Simulation summary

- Ba3CaCo2O8 in P-3m1: r2SCAN+U (remark: has imaginary modes) most negative phonon frequency -67 cm⁻¹, maximum phonon frequency 819 cm⁻¹, maximum ω_LO(Γ) 806 cm⁻¹
- BaAgBSe3 in C2/m: r2SCAN+rVV10 (remark: has imaginary modes) most negative phonon frequency -12 cm⁻¹, maximum phonon frequency 765 cm⁻¹, maximum ω_LO(Γ) 765 cm⁻¹
- Ag2Rh2TiS6 in C2/m: r2SCAN meta-GGA (remark: has imaginary modes) most negative phonon frequency -174 cm⁻¹, maximum phonon frequency 349 cm⁻¹, maximum ω_LO(Γ) 349 cm⁻¹
- rhombohedral AgBiSe2 in R-3m: r2SCAN meta-GGA (remark: has imaginary modes) most negative phonon frequency -29 cm⁻¹, maximum phonon frequency 169 cm⁻¹, maximum ω_LO(Γ) 160 cm⁻¹
- Sr8AlRh3O16 in I-42m: r2SCAN meta-GGA (remark: has imaginary modes) most negative phonon frequency -39 cm⁻¹
- AsS2 in C2/m: r2SCAN+rVV10 (remark: has imaginary modes) most negative phonon frequency -120 cm⁻¹, maximum phonon frequency 486 cm⁻¹
- InAlSe2 in C2/c: r2SCAN+rVV10 (remark: has imaginary modes) most negative phonon frequency -23 cm⁻¹, maximum phonon frequency 426 cm⁻¹
- CsKPaBr6 in P-31c: r2SCAN+rVV10 (remark: has imaginary modes) most negative phonon frequency -23 cm⁻¹, maximum phonon frequency 203 cm⁻¹
- CuSbF6 in Fm-3m: r2SCAN meta-GGA (remark: has imaginary modes) most negative phonon frequency -29 cm⁻¹
- fresnoite (Ba2TiSi2O8): r2SCAN meta-GGA (remark: has imaginary modes) most negative phonon frequency -33 cm⁻¹, maximum phonon frequency 1093 cm⁻¹, maximum ω_LO(Γ) 1093 cm⁻¹
- NbRh in P4/mmm: r2SCAN meta-GGA (remark: has imaginary modes) most negative phonon frequency -45 cm⁻¹, maximum phonon frequency 254 cm⁻¹
- TlTaSe3 in Pnma: r2SCAN+rVV10 (remark: has imaginary modes) most negative phonon frequency -27 cm⁻¹, maximum phonon frequency 281 cm⁻¹, maximum ω_LO(Γ) 281 cm⁻¹
- Gd2V2O7 in Fd-3m: r2SCAN+U (remark: has imaginary modes) most negative phonon frequency -324 cm⁻¹
- FrTl4Cl5 in Immm: r2SCAN+rVV10 (remark: has imaginary modes) most negative phonon frequency -28 cm⁻¹, maximum phonon frequency 189 cm⁻¹, maximum ω_LO(Γ) 189 cm⁻¹
- trirutile LiNbWO6: r2SCAN meta-GGA (remark: has imaginary modes) most negative phonon frequency -36 cm⁻¹, maximum phonon frequency 981 cm⁻¹, maximum ω_LO(Γ) 981 cm⁻¹
- Bi2MoO6 in P42/mnm: r2SCAN meta-GGA (remark: has imaginary modes) most negative phonon frequency -229 cm⁻¹, maximum phonon frequency 780 cm⁻¹